Calculated properties

| crystal | symmetry | functional | CIELAB lightness L* | redness (a*) | colour coordinate b* | CIELAB chroma C* |
|---|---|---|---|---|---|---|
| NiPd2 | #139 | DFT-r2SCAN | 86 | 0.00 | 5 | 5 |
| Zr3C2Bi | #194 | DFT-r2SCAN | 76 | 7 | 9 | 11 |
| MgTa2Pd9 | #139 | DFT-r2SCAN | 81 | -2 | 1 | 2 |
| MgHfZr2 | #123 | DFT-r2SCAN | 81 | 2 | 1 | 2 |
| YSc3As4 | #65 | DFT-r2SCAN | 70 | 1 | 1 | 1 |
| PdAu2 | #166 | DFT-r2SCAN | 83 | 1 | 7 | 7 |
| Y2Pd | #62 | DFT-r2SCAN | 76 | 0.00 | 12 | 12 |
| Sc4SbTe4 | C2/m | r2SCAN+rVV10 | 67 | -1 | 0.00 | 1 |